DFT results

At the r2SCAN+D3(BJ) level, rhombohedral ordered Mo0.75W0.25Se2 [R3m] shows an average volume per atom of 20.5 Å³/atom.
At the r2SCAN+rVV10 level, monoclinic Y3SiTe2 [C2/c] shows a g(EF) of 0.31 per eV per atom.